Calculated properties

We ran TPSSh on Ag4CdHgSn2S4Se4 (P1) (remark: doubtful: it includes the strain energy of another functional's geometry) and found that its mixing energy relative to Ag$_2$CdSnS$_2$Se$_2$ and Ag$_2$HgSnS$_2$Se$_2$ in the C2 structure is 0.029 meV atom⁻¹.